Computed values

According to DFT (PBEsol), AlCu2GaO4 (P-3m1) has a cell volume of 83.46 Å³, a number of formula units Z of 1 and a volume per atom of 10.43 Å³.
According to r2SCAN+D3(BJ), TiV2 (#194) has a cell volume of 172.7 Å³, a number of atoms in the cell of 12 and a volume per atom of 14.40 Å³.